Calculated properties

orthorhombic CoLi2SiO4 (Pna2_1, orthorhombic) | r2SCAN+U | square root of the a-axis mean-square displacement of Li at 298 K 0.103 Å | root-mean-square displacement of lithium atoms along b at 298 K 0.102 Å | root-mean-square displacement of lithium along the c axis at 298 K 0.105 Å | square root of the a-axis mean-square displacement of Co at 298 K 0.076 Å | root-mean-square displacement of cobalt atoms along b at 298 K 0.080 Å | root-mean-square displacement of cobalt along the c axis at 298 K 0.085 Å
SrSi2B2O8 (Pnma) | r2SCAN | square root of the a-axis mean-square displacement of B at 298 K 0.069 Å | root-mean-square displacement of boron atoms along b at 298 K 0.068 Å | root-mean-square displacement of boron along the c axis at 298 K 0.068 Å | square root of the a-axis mean-square displacement of O at 298 K 0.084 Å | root-mean-square displacement of oxygen atoms along b at 298 K 0.082 Å | root-mean-square displacement of oxygen along the c axis at 298 K 0.084 Å
orthorhombic SnGa4O7 (Pmn2_1, orthorhombic) | r2SCAN | square root of the a-axis mean-square displacement of O at 298 K 0.107 Å | root-mean-square displacement of oxygen atoms along b at 298 K 0.114 Å | root-mean-square displacement of oxygen along the c axis at 298 K 0.114 Å
CrTeS4 (P2/m) | r2SCAN+rVV10 | square root of the a-axis mean-square displacement of Cr at 298 K 0.073 Å | root-mean-square displacement of chromium atoms along b at 298 K 0.073 Å | root-mean-square displacement of chromium along the c axis at 298 K 0.101 Å | square root of the a-axis mean-square displacement of Te at 298 K 0.082 Å | root-mean-square displacement of tellurium atoms along b at 298 K 0.075 Å | root-mean-square displacement of tellurium along the c axis at 298 K 0.116 Å
Ti2Cu (I4/mmm) | r2SCAN | root-mean-square displacement of titanium along the c axis at 298 K 0.076 Å | u_rms,⊥c(Ti, 298 K) 0.069 Å | root-mean-square displacement of copper along the c axis at 298 K 0.100 Å | u_rms,⊥c(Cu, 298 K) 0.099 Å
orthorhombic Pd3Rb2S4 (Fddd, orthorhombic) | r2SCAN | square root of the a-axis mean-square displacement of S at 298 K 0.131 Å | root-mean-square displacement of sulfur atoms along b at 298 K 0.135 Å | root-mean-square displacement of sulfur along the c axis at 298 K 0.145 Å
triclinic C8H16Ba2O14 (P-1, triclinic) | r2SCAN+rVV10 | square root of the a-axis mean-square displacement of C at 298 K 0.131 Å | root-mean-square displacement of carbon atoms along b at 298 K 0.126 Å | root-mean-square displacement of carbon along the c axis at 298 K 0.099 Å | square root of the a-axis mean-square displacement of O at 298 K 0.187 Å | root-mean-square displacement of oxygen atoms along b at 298 K 0.146 Å | root-mean-square displacement of oxygen along the c axis at 298 K 0.136 Å
orthorhombic ZnSrBaP2 (Cmc2_1, orthorhombic) | r2SCAN+rVV10 | square root of the a-axis mean-square displacement of Zn at 298 K 0.092 Å | root-mean-square displacement of zinc atoms along b at 298 K 0.109 Å | root-mean-square displacement of zinc along the c axis at 298 K 0.139 Å | square root of the a-axis mean-square displacement of P at 298 K 0.084 Å | root-mean-square displacement of phosphorus atoms along b at 298 K 0.093 Å | root-mean-square displacement of phosphorus along the c axis at 298 K 0.103 Å
orthorhombic Ag3LiO2 (Ibam, orthorhombic) | r2SCAN | square root of the a-axis mean-square displacement of Li at 298 K 0.126 Å | root-mean-square displacement of lithium atoms along b at 298 K 0.117 Å | root-mean-square displacement of lithium along the c axis at 298 K 0.123 Å | square root of the a-axis mean-square displacement of Ag at 298 K 0.124 Å | root-mean-square displacement of silver atoms along b at 298 K 0.126 Å | root-mean-square displacement of silver along the c axis at 298 K 0.104 Å
monoclinic AgLaTe2 (P2_1/c, monoclinic) | r2SCAN+rVV10 | square root of the a-axis mean-square displacement of Te at 298 K 0.113 Å | root-mean-square displacement of tellurium atoms along b at 298 K 0.102 Å | root-mean-square displacement of tellurium along the c axis at 298 K 0.103 Å
trigonal MoWTe2Se2 (P3m1, trigonal) | r2SCAN+rVV10 | root-mean-square displacement of selenium along the c axis at 298 K 0.073 Å | u_rms,⊥c(Se, 298 K) 0.079 Å
SrAu2P4 (Fddd) | r2SCAN | square root of the a-axis mean-square displacement of Sr at 298 K 0.134 Å | root-mean-square displacement of strontium atoms along b at 298 K 0.161 Å | root-mean-square displacement of strontium along the c axis at 298 K 0.145 Å | square root of the a-axis mean-square displacement of Au at 298 K 0.118 Å | root-mean-square displacement of gold atoms along b at 298 K 0.109 Å | root-mean-square displacement of gold along the c axis at 298 K 0.127 Å
monoclinic Cs3BAs2 (C2/c, monoclinic) | r2SCAN+rVV10 | square root of the a-axis mean-square displacement of Cs at 298 K 0.194 Å | root-mean-square displacement of cesium atoms along b at 298 K 0.172 Å | root-mean-square displacement of cesium along the c axis at 298 K 0.184 Å | square root of the a-axis mean-square displacement of B at 298 K 0.144 Å | root-mean-square displacement of boron atoms along b at 298 K 0.148 Å | root-mean-square displacement of boron along the c axis at 298 K 0.142 Å
orthorhombic Ga2SrSe4 (Cccm, orthorhombic) | r2SCAN+rVV10 | square root of the a-axis mean-square displacement of Sr at 298 K 0.135 Å | root-mean-square displacement of strontium atoms along b at 298 K 0.109 Å | root-mean-square displacement of strontium along the c axis at 298 K 0.108 Å | square root of the a-axis mean-square displacement of Ga at 298 K 0.086 Å | root-mean-square displacement of gallium atoms along b at 298 K 0.112 Å | root-mean-square displacement of gallium along the c axis at 298 K 0.114 Å
orthorhombic TiSc2O5 (Cmc2_1, orthorhombic) | r2SCAN | square root of the a-axis mean-square displacement of O at 298 K 0.094 Å | root-mean-square displacement of oxygen atoms along b at 298 K 0.073 Å | root-mean-square displacement of oxygen along the c axis at 298 K 0.071 Å
triclinic AgSn4P6O24 (P-1, triclinic) | r2SCAN | square root of the a-axis mean-square displacement of P at 298 K 0.072 Å | root-mean-square displacement of phosphorus atoms along b at 298 K 0.071 Å | root-mean-square displacement of phosphorus along the c axis at 298 K 0.076 Å | square root of the a-axis mean-square displacement of O at 298 K 0.107 Å | root-mean-square displacement of oxygen atoms along b at 298 K 0.108 Å | root-mean-square displacement of oxygen along the c axis at 298 K 0.109 Å
CuNi3O4 (Cmmm) | r2SCAN+U | square root of the a-axis mean-square displacement of O at 298 K 0.069 Å | root-mean-square displacement of oxygen atoms along b at 298 K 0.079 Å | root-mean-square displacement of oxygen along the c axis at 298 K 0.069 Å
rhombohedral CaTi4As6O24 (R-3, rhombohedral) | r2SCAN | root-mean-square displacement of calcium along the c axis at 298 K 0.073 Å | u_rms,⊥c(Ca, 298 K) 0.150 Å | root-mean-square displacement of titanium along the c axis at 298 K 0.071 Å | u_rms,⊥c(Ti, 298 K) 0.077 Å | root-mean-square displacement of arsenic along the c axis at 298 K 0.080 Å | u_rms,⊥c(As, 298 K) 0.073 Å
monoclinic MnNiAg2O4 (P2/m, monoclinic) | r2SCAN+U | square root of the a-axis mean-square displacement of Mn at 298 K 0.062 Å | root-mean-square displacement of manganese atoms along b at 298 K 0.059 Å | root-mean-square displacement of manganese along the c axis at 298 K 0.068 Å | square root of the a-axis mean-square displacement of O at 298 K 0.076 Å | root-mean-square displacement of oxygen atoms along b at 298 K 0.075 Å | root-mean-square displacement of oxygen along the c axis at 298 K 0.077 Å
monoclinic PbCuSO6H2 (P2_1/m, monoclinic) | r2SCAN+rVV10 | square root of the a-axis mean-square displacement of O at 298 K 0.125 Å | root-mean-square displacement of oxygen atoms along b at 298 K 0.127 Å | root-mean-square displacement of oxygen along the c axis at 298 K 0.119 Å
orthorhombic KAl(CO3)(OH)2 (Cmcm, orthorhombic) | r2SCAN | square root of the a-axis mean-square displacement of K at 298 K 0.168 Å | root-mean-square displacement of potassium atoms along b at 298 K 0.125 Å | root-mean-square displacement of potassium along the c axis at 298 K 0.128 Å | square root of the a-axis mean-square displacement of Al at 298 K 0.138 Å | root-mean-square displacement of aluminum atoms along b at 298 K 0.093 Å | root-mean-square displacement of aluminum along the c axis at 298 K 0.079 Å
orthorhombic V2CaO4 (C222_1, orthorhombic) | r2SCAN+U | square root of the a-axis mean-square displacement of Ca at 298 K 0.059 Å | root-mean-square displacement of calcium atoms along b at 298 K 0.072 Å | root-mean-square displacement of calcium along the c axis at 298 K 0.078 Å | square root of the a-axis mean-square displacement of V at 298 K 0.058 Å | root-mean-square displacement of vanadium atoms along b at 298 K 0.057 Å | root-mean-square displacement of vanadium along the c axis at 298 K 0.057 Å
orthorhombic CaO2 (Immm, orthorhombic) | r2SCAN | square root of the a-axis mean-square displacement of Ca at 298 K 0.083 Å | root-mean-square displacement of calcium atoms along b at 298 K 0.090 Å | root-mean-square displacement of calcium along the c axis at 298 K 0.071 Å | square root of the a-axis mean-square displacement of O at 298 K 0.102 Å | root-mean-square displacement of oxygen atoms along b at 298 K 0.097 Å | root-mean-square displacement of oxygen along the c axis at 298 K 0.086 Å
monoclinic Ga4InAgTe8 (C2, monoclinic) | r2SCAN+rVV10 | square root of the a-axis mean-square displacement of Ga at 298 K 0.126 Å | root-mean-square displacement of gallium atoms along b at 298 K 0.117 Å | root-mean-square displacement of gallium along the c axis at 298 K 0.124 Å | square root of the a-axis mean-square displacement of Te at 298 K 0.121 Å | root-mean-square displacement of tellurium atoms along b at 298 K 0.119 Å | root-mean-square displacement of tellurium along the c axis at 298 K 0.119 Å
orthorhombic VGdO3 | r2SCAN+U | square root of the a-axis mean-square displacement of O at 298 K 0.073 Å | root-mean-square displacement of oxygen atoms along b at 298 K 0.074 Å | root-mean-square displacement of oxygen along the c axis at 298 K 0.073 Å
orthorhombic CrB | r2SCAN | square root of the a-axis mean-square displacement of Cr at 298 K 0.047 Å | root-mean-square displacement of chromium atoms along b at 298 K 0.046 Å | root-mean-square displacement of chromium along the c axis at 298 K 0.051 Å | square root of the a-axis mean-square displacement of B at 298 K 0.059 Å | root-mean-square displacement of boron atoms along b at 298 K 0.062 Å | root-mean-square displacement of boron along the c axis at 298 K 0.054 Å
orthorhombic Zn2SeO3F2 (Pnma, orthorhombic) | r2SCAN | square root of the a-axis mean-square displacement of O at 298 K 0.104 Å | root-mean-square displacement of oxygen atoms along b at 298 K 0.080 Å | root-mean-square displacement of oxygen along the c axis at 298 K 0.102 Å | square root of the a-axis mean-square displacement of F at 298 K 0.086 Å | root-mean-square displacement of fluorine atoms along b at 298 K 0.119 Å | root-mean-square displacement of fluorine along the c axis at 298 K 0.097 Å
orthorhombic Rb2BiMoO8P (Ibca, orthorhombic) | r2SCAN | square root of the a-axis mean-square displacement of Mo at 298 K 0.122 Å | root-mean-square displacement of molybdenum atoms along b at 298 K 0.116 Å | root-mean-square displacement of molybdenum along the c axis at 298 K 0.097 Å | square root of the a-axis mean-square displacement of P at 298 K 0.078 Å | root-mean-square displacement of phosphorus atoms along b at 298 K 0.074 Å | root-mean-square displacement of phosphorus along the c axis at 298 K 0.115 Å
tetragonal Sn2Ga2Ca3SiO12 (I4_1/acd, tetragonal) | r2SCAN | root-mean-square displacement of calcium along the c axis at 298 K 0.075 Å | u_rms,⊥c(Ca, 298 K) 0.078 Å | root-mean-square displacement of gallium along the c axis at 298 K 0.066 Å | u_rms,⊥c(Ga, 298 K) 0.062 Å | root-mean-square displacement of tin along the c axis at 298 K 0.057 Å | u_rms,⊥c(Sn, 298 K) 0.058 Å
orthorhombic Ni2SeS (Cmm2, orthorhombic) | r2SCAN | square root of the a-axis mean-square displacement of S at 298 K 0.105 Å | root-mean-square displacement of sulfur atoms along b at 298 K 0.108 Å | root-mean-square displacement of sulfur along the c axis at 298 K 0.107 Å
RbZn(HSeO3)2Br (P2/c) | r2SCAN | square root of the a-axis mean-square displacement of Br at 298 K 0.151 Å | root-mean-square displacement of bromine atoms along b at 298 K 0.135 Å | root-mean-square displacement of bromine along the c axis at 298 K 0.163 Å | square root of the a-axis mean-square displacement of O at 298 K 0.138 Å | root-mean-square displacement of oxygen atoms along b at 298 K 0.154 Å | root-mean-square displacement of oxygen along the c axis at 298 K 0.132 Å
Nb3Se4 (P63/m) | r2SCAN | root-mean-square displacement of niobium along the c axis at 298 K 0.073 Å | u_rms,⊥c(Nb, 298 K) 0.069 Å | root-mean-square displacement of selenium along the c axis at 298 K 0.071 Å | u_rms,⊥c(Se, 298 K) 0.077 Å